Simulation summary

Within r2SCAN meta-GGA, O7 Sc3 V1 (C222₁) (remark: has imaginary modes) is found to have a softest phonon mode frequency (negative if unstable) of -145 1/cm, an ω_max of 906 1/cm and an ω_LO,max at Γ of 906 1/cm. Ba1 O8 V2 Zr1 (P-3m1) was studied in r2SCAN meta-GGA (remark: has imaginary modes), where its softest phonon mode frequency (negative if unstable) equals -40 1/cm, its ω_max equals 1006 1/cm and its ω_LO,max at Γ equals 988 1/cm. Within r2SCAN+U, F6 Li1 Mn1 Ti1 (P321) (remark: has imaginary modes) is found to have a softest phonon mode frequency (negative if unstable) of -19 1/cm, an ω_max of 618 1/cm and an ω_LO,max at Γ of 618 1/cm. Within r2SCAN+rVV10, Se4 Te1 (Cc) (remark: has imaginary modes) is found to have a softest phonon mode frequency (negative if unstable) of -18 1/cm, an ω_max of 281 1/cm and an ω_LO,max at Γ of 281 1/cm. Ni1 O6 V2 (P4₂/mnm) was studied in r2SCAN+U (remark: has imaginary modes), where its softest phonon mode frequency (negative if unstable) equals -344 1/cm, its ω_max equals 845 1/cm and its ω_LO,max at Γ equals 845 1/cm. Within r2SCAN+rVV10, Ag1 Cl6 Ir1 Rb2 (Fm-3m) (remark: has imaginary modes) is found to have a softest phonon mode frequency (negative if unstable) of -32 1/cm and an ω_max of 345 1/cm.